CdMn3Ti2O8 (space group C222_1) by r²SCAN+U => magnetic moment per formula unit 0.00 μB
(ClOF2)(PF6) (space group Pna2_1) by r²SCAN+rVV10 => magnetic moment per formula unit 0.00 μB
Sr2PdTl (space group Amm2) by r²SCAN => magnetic moment per formula unit 0.00 μB
Y3Zr2Sb3 (space group P4/mmm) by r²SCAN => magnetic moment per formula unit 0.00 μB
MnPS3 (space group C2/m) by optB88-vdW (remark: not the ground state) => magnetic moment per formula unit 4.94 μB
FePt4 (space group I4/m) by HSE => magnetic moment per formula unit 5.25 μB
half-Heusler LiZnAs (space group F-43m) by r²SCAN+rVV10 => magnetic moment per formula unit 0.00 μB
KSbO3 (space group R-3) by optB86b-vdW => magnetic moment per formula unit 0.00 μB